Computed values

[DFT (r2SCAN)] Ca10Pt7Ge3 in P63/mcm: L* = 78, a* = 0.00, CIELAB b* = 17, colour coordinate C* (CIELAB) = 17
[r²SCAN+rVV10] TaNbTe4 in P-6m2: L* = 67, a* = 0.00, CIELAB b* = -2, colour coordinate C* (CIELAB) = 2
[DFT (r2SCAN)] NiSi3Sr2 in Fmmm: L* = 67, a* = 4, CIELAB b* = 2, colour coordinate C* (CIELAB) = 4
[DFT (r2SCAN)] BiHfZr in Pnma: L* = 76, a* = -1, CIELAB b* = 4, colour coordinate C* (CIELAB) = 4
[DFT (r2SCAN)] AlGaMg14 in Amm2: L* = 96, a* = 0.00, CIELAB b* = 0.00, colour coordinate C* (CIELAB) = 0.00
[DFT (r2SCAN)] MgAgAs-type AuPbY: L* = 80, a* = -1, CIELAB b* = 4, colour coordinate C* (CIELAB) = 4
[DFT (r2SCAN)] CuPd4Zn8 in Pmm2: L* = 84, a* = 3, CIELAB b* = 8, colour coordinate C* (CIELAB) = 8
[DFT (r2SCAN)] Al3La2Rh2 in C2/m: L* = 78, a* = 1, CIELAB b* = 3, colour coordinate C* (CIELAB) = 3